La3SbS6 [Cmc21] / r2SCAN and r2SCAN+rVV10 / maximum electronic contribution to the Pockels coefficient 3.82 pm/V